1. Ni3Pt2B2 [C2/m]: r2SCAN formation energy -0.24 eV per atom
2. ZrGeO4 [C2/m]: SCAN (remark: doubtful: it includes the strain energy of another functional's geometry) formation energy -2.73 eV per atom
3. W2MoSiC4 [No. 156]: r2SCAN+rVV10 formation energy 0.35 eV per atom
4. Rb3CuHg2Cl9 [P-3m1]: r2SCAN+rVV10 formation energy -1.43 eV per atom